DFT results

Calculations on the (010) facet of thallous triiodide (Pnma, orthorhombic) (6.2 Å slab) with DFT (PBEsol) yield a surface electron affinity χ of 4.35 eV.
Calculations on the (110) surface of La4N2Se3 (C2/c) (ending in LaN over Se, from the bulk band edges) with hybrid DFT (HSE06) yield a surface electron affinity χ of 2.31 eV.
With hybrid DFT (HSE06), we obtain for the (001) facet of double perovskite Ca2CrTaO6 (Ca2O2-terminated, with 2 O beneath, from the bulk band edges) a surface electron affinity χ of 0.43 eV.
Calculations on the (100) facet of Ca3Ga2P4 (C2/c, monoclinic) (terminated by half a layer of Ca, with P beneath, from the bulk band edges) with DFT (r2SCAN) yield a surface electron affinity χ of 1.03 eV.
Calculations on the (110) facet of RuSeS (P213, cubic) (S-terminated, with Ru2SeS beneath, from the bulk band edges) with DFT (r2SCAN) yield a surface electron affinity χ of 4.82 eV.
With r²SCAN+rVV10, we obtain for the (0001) facet of SrMg2Bi2 (P-3m1, trigonal) (Mg-terminated, with Bi beneath, from the bulk band edges) a surface electron affinity χ of 2.76 eV.
Calculations on the (110) facet of CuZn2AlS4 (I-42m, tetragonal) (Zn2S2-terminated, with CuAlS2 beneath, from the bulk band edges) with DFT (r2SCAN) yield a surface electron affinity χ of 3.52 eV.
Calculations on the (11-20) facet of α-trisilicon tetranitride (terminated by half a layer of N, with Si beneath, from the bulk band edges) with hybrid DFT (HSE06) yield a surface electron affinity χ of 2.72 eV. In the lab, Si3N4 (amorphous) shows a surface electron affinity of 2.1 eV.